1. TaNbB2 (Amm2): r²SCAN cell volume V 90.56 Å³, number of formula units Z 2
2. Ga2CN (P-4m2): r²SCAN cell volume V 47.72 Å³, number of atoms in the cell 4
3. Mn2SiMoC4 (P3m1): PET-OMat-S (machine-learned potential) cell volume V (8 atoms) 88.55 Å³
4. Mg3Cd2ZnSe6 (P-4m2): PBEsol cell volume V 313.0 Å³, number of formula units Z 1, volume per atom 26.08 Å³
5. C10H10Br4Cl2CuN2 (C2/c): r2SCAN+rVV10 cell volume V 1685 Å³, number of formula units Z 4
6. YPb3 (Pm-3m): MACE-MPA-0 (machine-learned potential) cell volume V (Z = 1) 116.5 Å³, volume per atom 29.14 Å³
7. MgNi2In4 (R-3m): PET-OMat-S (machine-learned potential) cell volume V (hexagonal axes) 446.2 Å³, number of atoms in the cell 21
8. Sm2ZrS5 (Pnma): r2SCAN+rVV10 cell volume V 666.2 Å³, number of atoms in the cell 32
9. MgPd2Zn (P4/mmm): HSE12s cell volume V 59.75 Å³, number of formula units Z 1, volume per atom 14.94 Å³
10. Pb6HgSTe6 (R3m): GFN1-xTB (tight binding) cell volume V (hexagonal axes) 1199 Å³, number of formula units Z 3
11. rock salt strontium oxide: r2SCAN+rVV10 cell volume V 135.8 Å³, number of formula units Z 4
12. Sc3AsO6 (Pbca): r2SCAN+rVV10 cell volume V 985.6 Å³, number of formula units Z 8, volume per atom 12.32 Å³